Simulation summary

CaCu9Ge4 (I4/mcm) by DFT (r2SCAN) => E above hull 0.0 meV per atom, cohesive energy E_c 3.91 eV/atom, DOS at E_F 0.19 per eV per atom, unrenormalized Sommerfeld coefficient γ_0 6.2 mJ/(mol K²), mass density 7.60 g/cm³
Th2NiB10 (Pbam) by DFT (r2SCAN) => E above hull 0.0 meV per atom, cohesive energy E_c 6.67 eV/atom, DOS at E_F 0.27 per eV per atom, unrenormalized Sommerfeld coefficient γ_0 8.3 mJ/(mol K²), mass density 7.94 g/cm³, formation energy per atom including spin-orbit coupling -0.630 eV/atom
RhP (Cmcm) by PBEsol+DMFT => Sommerfeld coefficient 2.886 mJ/(mol K²)
MgMo2Si2 (P4/mbm) by PBEsol+DMFT => Sommerfeld coefficient 2.430 mJ/(mol K²)
Nb2V5Cu3 (Pmma) by PET-OMat, harmonic, at constant volume, on a structure that the potential relaxed and DFT didn't => constant-volume heat capacity C_V at 298 K (MLIP, harmonic approximation) 232 J/(mol K)
BaSrCuO2Se (I4/mmm), ε_biax = +1.5% in the (001) plane, all other strains zero by PBEsol+DMFT => Sommerfeld coefficient 5.022 mJ/(mol K²)
C15 UAl2 by DFT (r2SCAN) => E above hull 0.0 meV per atom, cohesive energy E_c 4.49 eV/atom, DOS at E_F 0.87 per eV per atom, unrenormalized Sommerfeld coefficient γ_0 6.12 mJ/(mol K²), mass density 8.20 g/cm³, formation energy per atom including spin-orbit coupling -0.273 eV/atom [measured: Sommerfeld coefficient = 143.1 mJ/(mol K²) (cubic Laves, polycrystal, linear term of fit below 6 K with T^3 log T spin-fluctuation term, includes spin-fluctuation mass enhancement, heat-pulse calorimetry), density = 8.1 g/cm³ (293 K), formation enthalpy = -22.3 kcal/mol]
Ni2ZrSb (P63/mmc) by DFT (r2SCAN) => entropy of lattice vibrations at 50 K 12.0 J/(mol K), entropy of lattice vibrations at 100 K 45.2 J/(mol K), entropy of lattice vibrations at 200 K 100.4 J/(mol K), entropy of lattice vibrations at 298 K 137.2 J/(mol K), entropy of lattice vibrations at 600 K 205.2 J/(mol K), entropy of lattice vibrations at 1000 K 255.6 J/(mol K)
TiV3O9 (Cc) by r2SCAN+U => C_v(50 K) 43 J/(mol K), C_v(100 K) 105 J/(mol K), C_v(200 K) 191 J/(mol K), C_v(298 K) 238 J/(mol K), C_v(600 K) 294 J/(mol K), C_v(1000 K) 312 J/(mol K)
PdAuCuSn2 (P3m1) by PBEsol+DMFT => Sommerfeld coefficient 3.905 mJ/(mol K²)
Hf2ZrGe2 (P4/mbm) by r2SCAN, quasi-harmonic to first order, at constant pressure, with the electrons' part, if any => r2SCAN isobaric heat capacity at room temperature 122.0 J/(mol K)
TiV2PdN (P4/mmm) by DFT (r2SCAN) => E above hull 37 meV per atom, cohesive energy E_c 5.48 eV/atom, DOS at E_F 0.39 per eV per atom, unrenormalized Sommerfeld coefficient γ_0 4.60 mJ/(mol K²), mass density 7.00 g/cm³
HfZrTi6N8 (Fmmm) by PBEsol+DMFT => Sommerfeld coefficient 19.17 mJ/(mol K²)
Sc3TiB8 (P6/mmm), element: Ti by a learned potential, harmonic, on a structure that the potential relaxed and DFT didn't => upper edge divided by lower edge of the lowest-frequency gap in the phonon spectrum computed with a machine-learning force field (1 without a gap) 1, zero-point energy from a machine-learned potential 94.9 meV per atom, vibrational entropy at 298 K from a machine-learning potential 125 J/(mol K), average vibrational frequency of Ti from a machine-learning potential 276 cm-1, √⟨u²⟩ per Cartesian direction for Ti at T = 298 K (machine-learned force field) 0.051 angstrom
Ba2Zn2SnAs4 (C2/m) by r2SCAN+rVV10 => E above hull 78 meV per atom, cohesive energy E_c 3.36 eV/atom, DOS at E_F 0.05 per eV per atom, unrenormalized Sommerfeld coefficient γ_0 0.99 mJ/(mol K²), mass density 6.00 g/cm³, formation energy per atom including spin-orbit coupling -0.747 eV/atom
CaAuP (P63/mmc) by DFT (PBEsol) => softest optical mode frequency at q = 0 (negative if unstable) 58.77 cm-1, mean linear expansion coefficient α at room temperature 14.15 10⁻⁶/K, linear thermal expansivity normal to the c-axis at room temperature 10.49 10⁻⁶/K, linear thermal expansion coefficient parallel to the c axis at room temperature 21.46 10⁻⁶/K, heat-capacity-weighted average of the mode Grüneisen parameters at room temperature 1.575, C_P(T = 300 K) 71.73 J/(mol K)
Nb2HgCl6 (C2/m) by PBEsol+DMFT => Sommerfeld coefficient 6.210 mJ/(mol K²)
BaIrAgGa2 (P4/mmm) by DFT (r2SCAN) => E above hull 50 meV per atom, cohesive energy E_c 4.00 eV/atom, DOS at E_F 0.28 per eV per atom, unrenormalized Sommerfeld coefficient γ_0 3.35 mJ/(mol K²), mass density 7.88 g/cm³, formation energy per atom including spin-orbit coupling -0.460 eV/atom
Ca2AgSn (Fm-3m) by DFT (r2SCAN) => E above hull 25 meV per atom, cohesive energy E_c 3.14 eV/atom, DOS at E_F 0.50 per eV per atom, unrenormalized Sommerfeld coefficient γ_0 4.68 mJ/(mol K²), mass density 4.81 g/cm³, formation energy per atom including spin-orbit coupling -0.571 eV/atom
Sc4SiBr6 (Pbam) by r2SCAN+rVV10 => E above hull 0.0 meV per atom, cohesive energy E_c 4.44 eV/atom, DOS at E_F 0.38 per eV per atom, unrenormalized Sommerfeld coefficient γ_0 9.7 mJ/(mol K²), mass density 3.65 g/cm³
LaZrIn2 (P4/mmm) by DFT (r2SCAN) => E above hull 77 meV per atom, cohesive energy E_c 4.08 eV/atom, DOS at E_F 0.77 per eV per atom, unrenormalized Sommerfeld coefficient γ_0 7.28 mJ/(mol K²), mass density 7.51 g/cm³
Cu5Si (Cmmm) by DFT (r2SCAN) => E above hull 28 meV per atom, cohesive energy E_c 4.06 eV/atom, DOS at E_F 0.29 per eV per atom, unrenormalized Sommerfeld coefficient γ_0 4.14 mJ/(mol K²), mass density 8.29 g/cm³ [measured: Cu5Si (cubic, P4332): density = 7.9 g/cm³]
TbRhIn (P-62m) by DFT (r2SCAN) => E above hull 6 meV per atom, DOS at E_F 0.60 per eV per atom, unrenormalized Sommerfeld coefficient γ_0 4.23 mJ/(mol K²), mass density 9.87 g/cm³
Sr2NiPd4Sn3 (P-4m2) by DFT (r2SCAN) => E above hull 90 meV per atom, cohesive energy E_c 4.02 eV/atom, DOS at E_F 0.54 per eV per atom, unrenormalized Sommerfeld coefficient γ_0 12.8 mJ/(mol K²), mass density 7.66 g/cm³, formation energy per atom including spin-orbit coupling -0.578 eV/atom